We ran HSE06+D3 on MoF6 (P-31m) (at 1 GPa) and found that its lattice parameter a is 4.930 Å, its unit-cell parameter c is 4.643 Å, its crystal density is 3.567 g/cm3, its mean nearest-neighbour (NN) spacing is 1.821 Å, its shortest Mo–neighbor distance in the first coordination shell is 1.821 Å and its longest Mo bond length in the first coordination shell is 1.821 Å. Experimentally, MoF6 (orthorhombic, Pnma) at ambient pressure has a density of 3.27 g/cm³ (237 K).
We ran r²SCAN on a dilute Sn solute in full-Heusler Co2MnGa (remark: it replaces Ga; with a chemical potential of -0.43 eV for the replaced atom) and found that its solution energy relative to the elemental solute is 0.20 eV.
We ran r²SCAN on RbLiSi2O5 (P21) and found that its energy above hull (E_hull) is 0.0 meV atom⁻¹, its cohesive energy per atom is 5.68 eV/atom and its crystal density is 3.11 g/cm3.
We ran r²SCAN on platinum zinc antimonide (Pt9ZnSb2) (P4/mmm) and found that its worst-axis resistivity scaling figure of merit ρ0 × λ is 36.3 ×10⁻¹⁶ Ω m².
When holes in zinc-blende CdS (F-43m) is calculated with r2SCAN with spin–orbit coupling, the maximum power factor per unit relaxation time (PF/τ) at 300 K is 17 ×10¹⁰ W/(m K² s), the maximum power factor per unit relaxation time (PF/τ) at 600 K is 48 ×10¹⁰ W/(m K² s) and the maximum power factor per unit relaxation time (PF/τ) at 900 K is 85 ×10¹⁰ W/(m K² s).
We ran r2SCAN+rVV10 with HSE06 band edges on P-3m1 Ti2O(10-10) on Cm AlGa3N4(010) [wurtzite (11-20)] (remark: this method failed a lab check: a barrier's change between two metals on one substrate) and found that its ΦBn is 1.08 eV and its ΦBp is 2.65 eV.
When AsN9 (R-3) is calculated with LDA, the harmonic mean of the directional hole effective masses is 3.362 m₀.
We ran GW (G0W0@r2SCAN) on B7P2As3Sb2 (R3m) and found that its computed smallest valence-to-conduction band gap at the same k-point is 2.117 eV.
When Ba3Ru2O9 (R-3c) is calculated with r²SCAN, the dω/dP of the highest-frequency phonon is 3.7 cm-1/GPa, the Grüneisen constant of the highest-frequency vibration is 0.38, the lowest Grüneisen parameter among modes from 50 cm-1 upward is 0.15 and the bulk modulus of elasticity is 80 GPa.
When CsMnP2S7 (C2) is calculated with r2SCAN+rVV10, the degree of spin polarization of the current is 100 %.
When ordered Si0.4375Ge0.5625 (P3m1) is calculated with GGA-PBEsol, the mean atomic volume is 21.4 Å3/atom.
When a neutral Ga vacancy defect in MAX-phase Ti2GaN (at the Ga-rich extreme) is calculated with r²SCAN, the energy of formation is 2.79 eV.
When the Y 3d5/2 core level of Y-Al compound Y3Al (Pm-3m) is calculated with HSE, the core-electron binding energy (CEBE) measured from the Fermi level is 154.58 eV.
When the Ti-Ta-Mo compound Ti2TaMo2 (R-3m) is calculated with HSE (remark: doubtful: it includes the strain energy of another functional's geometry), the E_f is -0.13 eV/atom.
When Sc2(TeO3)3 (P21/c) is calculated with Meep, on r2SCAN with the gap of HSE06, the efficiency η of a metalens zone (λ = 365 nm) is 66.5 %.
When cesium copper silver arsenide (Cs4CuAgAs2) (C2/m) is calculated with r2SCAN+rVV10, the vibrational free energy at 50 K is 13 meV atom⁻¹, the vibrational free energy at 100 K is 3 meV atom⁻¹, the vibrational free energy at 200 K is -34 meV atom⁻¹, the vibrational free energy at 298 K is -82 meV atom⁻¹, the vibrational free energy at 600 K is -274 meV atom⁻¹ and the vibrational free energy at 1000 K is -590 meV atom⁻¹.
When Ga3AsTe2Se (Cm) is calculated with r2SCAN+rVV10 and r2SCAN (remark: signs depend on the cell's orientation), the piezoelectric stress coefficient e31 is 0.05 C/m2, the piezoelectric stress coefficient e32 is 0.15 C/m2, the piezoelectric stress coefficient e33 is 0.10 C/m2 and the piezoelectric stress coefficient e35 is 0.01 C/m2.
We ran r2SCAN+rVV10 on Fm-3m TiN(100) on P-4m2 HgCdTe2(001) [zincblende (100)] and found that its shortest interfacial contact distance is 3.00 Å and its interface dipole is -1.38 eV.
We ran GGA-PBEsol on BeMn4Se2Te3 (Cm) (remark: not the ground state) and found that its E_f is -0.06 eV/atom.
When lithium molybdenum sulfide (LiMoS2) (P-1) is calculated with HSE06 with spin–orbit coupling, the undoped electrical conductivity over relaxation time at 900 K is 0.00079 ×10¹⁸ per Ω m s.
We ran r2SCAN with HSE06 band edges on interstitial H in Ag2CdSiS4 (Pmn21) and found that its trap level Et − Ev (+1/-1) is 1.52 eV and its trap depth Ec − Et (+1/-1) is 0.68 eV.
We ran r2SCAN+rVV10 with HSE06 band edges on tetragonal Ta2Si(101)/orthorhombic GeSe(100) (remark: this method failed a lab check: a barrier's change between two metals on one substrate) and found that its ΦBn is 0.52 eV and its ΦBp is 0.81 eV.
When the Mo-Cr-Ga compound Mo5CrGa2 (P-4m2) is calculated with r²SCAN, the worst-axis resistivity scaling figure of merit ρ0 × λ is 17.4 ×10⁻¹⁶ Ω m² and the degree of spin polarization of the current is 20 %.
We ran r²SCAN on the Sc-Pt-Ga compound ScPt5Ga (P4/mmm) and found that its plasma energy is 4.66 eV, its rms Fermi velocity ⟨v_F²⟩^(1/2) is 4.75 ×10⁵ m/s, its figure of merit ρ0λ is 12.7 ×10⁻¹⁶ Ω m², its min. plasma freq. is 3.55 eV, its largest principal value of ωp is 5.13 eV and its figure of merit ρλ along the optimal transport axis is 11.2 ×10⁻¹⁶ Ω m².